Calculations on Cd₄Sr₂Ba (space group Immm, orthorhombic) with DFT (r2SCAN) yield a magnitude of e²qQ/h at the Sr site of 3.72 MHz and a highest NQR transition frequency for Sr of 0.613 MHz.
With DFT (r2SCAN), we obtain for Ga₂ScCa (space group Amm2, orthorhombic) a magnitude of e²qQ/h at the Sc site of 5.32 MHz and a highest NQR transition frequency for Sc of 1.10 MHz.
With DFT (r2SCAN), we obtain for CaBa₄F₁₀ (space group I4/m, tetragonal) a magnitude of e²qQ/h at the Ca site of 0.043 MHz and a highest NQR transition frequency for Ca of 0.009 MHz.
With r²SCAN+rVV10, we obtain for Hf₂CrNa₂Te₆ (space group C2/m, monoclinic) a magnitude of e²qQ/h at the Cr site of 17.9 MHz, a highest NQR transition frequency for Cr of 9.02 MHz, a principal component of the electric field gradient at the hafnium site of -5.76 ×10²¹ V/m², an EFG asymmetry (Hf) of 0.53, a magnitude of e²qQ/h at the Hf site of 470 MHz and a highest NQR transition frequency for Hf of 97.8 MHz.
Calculations on Bi₂AuPd₂ (space group P4/mbm, tetragonal) with DFT (r2SCAN) yield a magnitude of e²qQ/h at the Bi site of 271 MHz and a highest NQR transition frequency for Bi of 44.4 MHz.
Calculations on CoCu₂Br₅ (space group Cm, monoclinic) with r²SCAN+U+rVV10 yield a magnitude of e²qQ/h at the Co site of 10.5 MHz and a highest NQR transition frequency for Co of 2.25 MHz.
With r²SCAN+rVV10, we obtain for C₇H₁₁NOS (space group P-1, triclinic) a magnitude of e²qQ/h at the N site of 3.25 MHz, a highest NQR transition frequency for N of 2.75 MHz, a principal component of the electric field gradient at the sulfur site of -25.1 ×10²¹ V/m², an EFG asymmetry (S) of 0.57, a magnitude of e²qQ/h at the S site of 42.1 MHz and a highest NQR transition frequency for S of 22.2 MHz.
With r²SCAN+U, we obtain for CoLi₂OF₃ (space group P4₁, tetragonal) a magnitude of e²qQ/h at the O site of 2.09 MHz and a highest NQR transition frequency for O of 0.596 MHz.
Calculations on CaBaAsI (space group R3m, rhombohedral) with r²SCAN+rVV10 yield a magnitude of e²qQ/h at the Ca site of 2.00 MHz, a highest NQR transition frequency for Ca of 0.428 MHz, a principal component of the electric field gradient at the arsenic site of 2.63 ×10²¹ V/m², an EFG asymmetry (As) of 0.00, a magnitude of e²qQ/h at the As site of 19.8 MHz and a highest NQR transition frequency for As of 9.90 MHz.
Calculations on In₆PtCa₂ (space group P-3m1, trigonal) with DFT (r2SCAN) yield a magnitude of e²qQ/h at the In site of 114 MHz and a highest NQR transition frequency for In of 18.8 MHz.
With r²SCAN+U, we obtain for CrIn₂CaF₆ (space group Pmmn, orthorhombic) a magnitude of e²qQ/h at the In site of 195 MHz, a highest NQR transition frequency for In of 32.4 MHz, a principal component of the electric field gradient at the chromium site of -2.07 ×10²¹ V/m², an EFG asymmetry (Cr) of 0.38, a magnitude of e²qQ/h at the Cr site of 7.49 MHz and a highest NQR transition frequency for Cr of 3.84 MHz.
With r²SCAN+U, we obtain for GaCoO₃ (space group R-3, rhombohedral) a magnitude of e²qQ/h at the Ga site of 14.6 MHz, a highest NQR transition frequency for Ga of 7.28 MHz, a principal component of the electric field gradient at the oxygen site of -6.37 ×10²¹ V/m², an EFG asymmetry (O) of 0.31, a magnitude of e²qQ/h at the O site of 3.94 MHz and a highest NQR transition frequency for O of 1.16 MHz.
With DFT (r2SCAN), we obtain for InIrHf (space group P-62m, hexagonal) a magnitude of e²qQ/h at the In site of 207 MHz and a highest NQR transition frequency for In of 34.2 MHz.
With DFT (r2SCAN), we obtain for ZnNi₂Ce₂ (space group Immm, orthorhombic) a magnitude of e²qQ/h at the Zn site of 17.0 MHz and a highest NQR transition frequency for Zn of 4.73 MHz.
Calculations on Au₃Pd₂Ba (space group P6/mmm, hexagonal) with DFT (r2SCAN) yield a magnitude of e²qQ/h at the Pd site of 123 MHz and a highest NQR transition frequency for Pd of 36.8 MHz.
With r²SCAN+U, we obtain for PdNiBaO₄ (space group Imma, orthorhombic) a magnitude of e²qQ/h at the Ni site of 28.2 MHz and a highest NQR transition frequency for Ni of 14.1 MHz.